First-principles data

DFT (LDA) predicts that Cd3ZnS3Te (Pm) has a cell volume of 194.9 Å³ and a number of formula units Z of 1.

DFT (r2SCAN) predicts that ThIrB (P213) has a cell volume V of 212.8 Å³, a number of formula units Z of 4 and a volume per atom of 17.73 Å³.

rVV10 gives ZrTi2Sn2S10 (C2/m) a conventional cell volume (30 atoms) of 669.3 Å³.

r2SCAN+rVV10 predicts that AlC3N5 (Pnma) has a conventional cell volume of 342.7 Å³ and a number of formula units Z of 4.

MACE-MPA-0 (machine-learned potential) gives Mg2CdZnO4 (Pm) a conventional cell volume of 106.5 Å³, a number of formula units Z of 1 and a volume per atom of 13.32 Å³.

DFT (r2SCAN) gives Y2RhPt (Pmc21) a unit cell volume of 172.6 Å³, a number of atoms in the cell of 8 and a volume per atom of 21.58 Å³.

DFT (LDA) gives Nb5Mn4Ru (P4/mmm) a cell volume of 138.6 Å³ and a number of formula units Z of 1.

DFT-PBE gives β-quartz GeO2 a volume of the unit cell (9 atoms) of 153.8 Å³.

DFT (r2SCAN) predicts that LiIrIn2 (Cmcm) has a cell volume V (16 atoms) of 319.0 Å³.

DFT-PBEsol predicts that Ga4Sb3As (P-43m) has a volume of the unit cell of 216.4 Å³ and a number of formula units Z of 1.

DFT-PBEsol predicts that Ca2NiPdIn4 (Amm2) has a unit cell volume (Z = 2) of 343.2 Å³.

rigid-ion Morse (force field) gives Zr2SnGeO8 (Cmm2) a cell volume of 280.8 Å³ and a number of formula units Z of 2.

DFT (r2SCAN) predicts that Ga7N3SbAs3 (R3) has a cell volume (hexagonal axes, Z = 3) of 743.7 Å³.

mBEEF predicts that Nb2MoO8 (Cm) has a cell volume V (Z = 2) of 310.5 Å³ and a volume per atom of 14.11 Å³.

r2SCAN+D3 predicts that VCl3 (R-3) has a unit cell volume (hexagonal axes, 24 atoms) of 553.9 Å³.

DFT (r2SCAN) predicts that Ba5ScO6 (C2/m) has a cell volume (24 atoms) of 450.5 Å³.